Simulation summary

When zinc-blende CdS in F-43m is calculated with PET-OMAD-S+D3(BJ) (machine-learned potential), the conventional cell volume (8 atoms) is 192.3 Å³ and the volume per atom is 24.03 Å³.

We ran PBEsol on Cd2GeSiAs3P in No. 1 and found that its conventional cell volume is 188.4 Å³, its number of formula units Z is 1 and its volume per atom is 23.55 Å³.

When Ba5SrTi4O14 in Amm2 is calculated with r²SCAN, the conventional cell volume (48 atoms) is 675.2 Å³.

We ran r²SCAN on ScSrAsO in No. 26 and found that its conventional cell volume is 198.2 Å³ and its number of atoms in the cell is 8.

We ran r²SCAN on PdSe2 in No. 205 and found that its conventional cell volume (12 atoms) is 242.7 Å³.

We ran PBEsol on wurtzite AlN in No. 186 and found that its conventional cell volume (Z = 2) is 41.90 Å³.

When Sn2GeSi in No. 156 is calculated with GFN1-xTB (tight binding), the conventional cell volume is 111.8 Å³ and the number of formula units Z is 1.

When WTaS2Te2 in No. 187 is calculated with PBE+D3(BJ), the conventional cell volume is 127.0 Å³ and the number of atoms in the cell is 6.

We ran PBE on Pb2LiCsCl6 in No. 123 and found that its conventional cell volume is 366.0 Å³ and its number of atoms in the cell is 10.

When Co2YLa in No. 38 is calculated with MACE-MPA-0 (machine-learned potential), the conventional cell volume (8 atoms) is 170.5 Å³ and the volume per atom is 21.32 Å³.

We ran r²SCAN on Zn4Li4AsP3 in No. 215 and found that its conventional cell volume is 190.6 Å³ and its number of formula units Z is 1.

When MgAuScO3 in R3m is calculated with HSEsol, the conventional cell volume (hexagonal axes) is 230.6 Å³ and the number of formula units Z is 3.